TM predicts that Cu4N [Pm-3m, No. 221] (in the Co4N lattice) has a density of states within about 0.2 eV of the Fermi level of 0.296 states/eV per atom.